Calculations on Cu2GaTe3 (space group Cc) with r²SCAN+rVV10 yield a density ρ of 6.16 g/cc, an energy above the lowest-energy combination of other phases of -3 meV atom⁻¹, a cohesive energy Ec of 3.37 eV per atom and a N(EF) of 0.40 per eV per atom. Calculations on the (001) PdNiLaSi2 surface (space group I-4m2, No. 119) (terminated by a half-occupied layer of La, with Si beneath) with DFT (r2SCAN) yield an electron work function of 2.26 eV.